Calculated properties

## orthorhombic Mo2BH (Cmcm, No. 63)
r²SCAN results
theoretical density: 8.80 g/cc
atomization energy per atom: 5.15 eV atom⁻¹
density of states at the Fermi level: 0.425 per eV per atom

## orthorhombic N3Br (Pmc2_1, No. 26)
r2SCAN+D4 results
theoretical density: 2.00 g/cc
energy relative to competing phases: 852 meV/atom